Computed values

KHoTe2 (R-3m) by the study of doping limits (r²SCAN+rVV10, against HSE06's band edges) => p-type doping limit above the valence-band top -0.44 eV, n-type doping limit below the conduction-band bottom -0.74 eV